Simulation summary

| Formula | Space group | Case | Functional | Remark | Result | expt. |
|---|---|---|---|---|---|---|
| IrNb3(PO4)6 | R3 | - | DFT-r2SCAN | - | shear modulus 42.4 GPa; Young's modulus 104 GPa; Poisson ratio 0.22; density 3.64 g/cm³; hydrostatic bulk modulus 61.8 GPa; universal anisotropy index 1.3 | - |
| Ba2AuAl7 | P-4m2 | - | AM05 | doubtful: it includes the strain energy of another functional's geometry | formation energy -0.28 eV per atom | - |
| Rb2NiMnBr6 | Fm-3m | - | r²SCAN+U+rVV10 | - | energy above hull 36 meV/atom; density 4.47 g/cm³ | - |
| CrSe2 | P63/mmc | - | r²SCAN+rVV10 | - | mean phonon frequency 188 cm-1; Debye temperature of the mean phonon frequency 361 K; widest phonon gap 68 cm-1; zero point energy 35.0 meV/atom; isochoric specific heat at 298 K 0.329 J/(g K) | - |
| Ba2PtGa | Amm2 | (001)-oriented surface | r²SCAN+rVV10 | - | surface energy 0.44 J/m² | - |
| CaAu2Si | Cmcm | - | DFT-r2SCAN | - | states at Fermi level with spin-orbit coupling 0.41 per eV per atom | - |
| Ca4OCl6 | P63mc | - | DFT-r2SCAN | signs depend on the cell's orientation | ions' part of the Pockels coefficient (r51) -0.70 pm/V; ions' part of the Pockels coefficient (r33) -0.32 pm/V; ions' part of the Pockels coefficient (r13) -0.07 pm/V | - |
| anti-Ruddlesden-Popper Ba4Sb2O | I4/mmm | - | diffusion Monte Carlo on cohesion (with LDA's fixed nodes) | - | cohesive energy by diffusion Monte Carlo 3.93 eV per atom | - |
| Ca2SnO4 | Imma | - | PBE0 | - | computed smallest direct gap 4.931 eV | Ca2SnO4 (Pbam): band gap = 5.05 eV |
| MnV4S8 | C2/m | - | DFT-r2SCAN | - | volume 17.8 Å³ per atom | - |
| Ba3SrSb2O9 | P-1 | - | DFT-r2SCAN | - | energy above hull 0.0 meV/atom; cohesive energy 5.11 eV/atom; density 5.99 g/cm³; formation energy with spin-orbit coupling -2.535 eV/atom | - |
| Ac2Nb2O7 | Fd-3m | - | DFT-r2SCAN | - | ratio of the second-greatest to the greatest of the three principal plasma energies 0.71; share of sunlight that a flat surface absorbs 84 %; transmittance of daylight through a film 10 nm thick 93 %; plasmonic quality −ε1/ε2 at 633 nm 0.00; reflectance at 633 nm 10 % | - |